Simulation summary

r2SCAN+U gives a (110)-oriented surface of cobalt aluminate spinel (terminated by a half-occupied layer of Al over O) a γ$_{surf}$ of 2.31 J/m².
r2SCAN predicts that the (100) surface of ZrCu5 (F-43m) (ending in half a plane of Cu over 2 Cu) has a γ$_{surf}$ of 1.78 J/m².
r2SCAN gives a (100)-oriented surface of Ba$_{6}$Si$_{2}$O (P2$_{1}$/c) (remark: perhaps lowered by a distortion) a γ$_{surf}$ of 0.49 J/m².
r2SCAN+rVV10 predicts that the (001) surface of Ge3SiS8 (P-4m2) has a γ$_{surf}$ of 0.15 J/m².
PBEsol predicts that a (11$\bar{2}$8)-oriented surface of NiLa$_{2}$P$_{2}$ (P6$_{3}$/mmc) (without spin polarization) has a γ$_{surf}$ of 1.15 J/m².
r2SCAN predicts that a (001)-oriented surface of In$_{2}$Ti$_{6}$O (C2/m) has a γ$_{surf}$ of 1.57 J/m².
r2SCAN gives a (321)-oriented surface of ZnNb$_{3}$ (Pm$\bar{3}$n) a γ$_{surf}$ of 2.20 J/m².
r2SCAN gives a (101)-oriented surface of Hg$_{3}$Sr$_{4}$Sb (I4/mmm) a γ$_{surf}$ of 0.61 J/m².